Calculations on RbKPtC2 (P3m1) with PET-MAD-S 1.6 (machine-learned potential) yield a volume of the conventional unit cell (Z = 1) of 123.7 Å³ and a volume per atom of 24.73 Å³. Calculations on Au3La2Sr (#123) with r²SCAN yield a volume of the conventional unit cell of 163.9 Å³, a number of atoms in the cell of 6 and a volume per atom of 27.32 Å³. With r2SCAN+rVV10, we obtain for Br6RbTl3 (#14) a volume of the conventional unit cell of 697.4 Å³ and a number of atoms in the cell of 20. With r²SCAN, we obtain for Li2GeTeO6 (P-31c) a volume of the conventional unit cell (20 atoms) of 208.8 Å³. With PBEsol, we obtain for RbSTl (#156) a volume of the conventional unit cell of 99.28 Å³, a number of atoms in the cell of 3 and a volume per atom of 33.09 Å³. With r²SCAN, we obtain for ZnGa5Al6 (C2/m) a volume of the conventional unit cell (Z = 2) of 391.4 Å³. With PET-MAD-S 1.6 (machine-learned potential), we obtain for BaK3 (#225) a volume of the conventional unit cell of 1157 Å³ and a number of formula units Z of 4. Calculations on NiPt2Si4 (#166) with PET-OMat-S (machine-learned potential) yield a volume of the conventional unit cell (hexagonal axes, Z = 3) of 319.6 Å³. Calculations on In2PSb (#122) with r²SCAN yield a volume of the conventional unit cell of 481.4 Å³ and a number of formula units Z of 4. With r²SCAN, we obtain for LaRu2B6 (Immm) a volume of the conventional unit cell (18 atoms) of 185.8 Å³. Calculations on Pb3SnTe5Zn (#160) with PBEsol yield a volume of the conventional unit cell (hexagonal axes) of 917.6 Å³, a number of atoms in the cell of 30 and a volume per atom of 30.59 Å³. With r²SCAN, we obtain for CrCs2H5 (#123) a volume of the conventional unit cell (8 atoms) of 167.0 Å³ and a volume per atom of 20.88 Å³. With PBEsol, we obtain for Al2Ga (#15) a volume of the conventional unit cell (12 atoms) of 200.3 Å³. With PBEsol, we obtain for Cr2MnO4 (Fd-3m) (remark: not the ground state) a volume of the conventional unit cell (56 atoms) of 596.8 Å³ and a volume per atom of 10.66 Å³. Calculations on tI32-BaGe3 with r²SCAN yield a volume of the conventional unit cell (Z = 8) of 788.2 Å³ and a volume per atom of 24.63 Å³. Calculations on AgCuAl2Se4 (I-4) with vdW-DF2 yield a volume of the conventional unit cell (Z = 2) of 410.8 Å³ and a volume per atom of 25.68 Å³. With r²SCAN, we obtain for C2NV4 (#15) a volume of the conventional unit cell of 276.1 Å³ and a number of atoms in the cell of 28. With PBE, we obtain for CoRh (#187) a volume of the conventional unit cell of 25.73 Å³ and a number of formula units Z of 1. With PET-MAD-S 1.6+D3(BJ) (machine-learned potential), we obtain for C7H5ClO2 (#4) a volume of the conventional unit cell (Z = 2) of 312.9 Å³ and a volume per atom of 10.43 Å³. With r²SCAN, we obtain for stillwellite-type BO5PPb a volume of the conventional unit cell of 285.4 Å³, a number of atoms in the cell of 24 and a volume per atom of 11.89 Å³. Calculations on C2GaMn3 (#194) with r²SCAN yield a volume of the conventional unit cell of 125.9 Å³ and a number of formula units Z of 2. With HSEsol, we obtain for Ag7BeZnIn23As16Se16 (P1) a volume of the conventional unit cell of 1726 Å³, a number of atoms in the cell of 64 and a volume per atom of 26.97 Å³. With revTPSS, we obtain for BSb2Sc4 (#139) a volume of the conventional unit cell of 302.1 Å³, a number of atoms in the cell of 14 and a volume per atom of 21.58 Å³. Calculations on ClHOTh (#166) with LDA yield a volume of the conventional unit cell (hexagonal axes, Z = 6) of 383.7 Å³.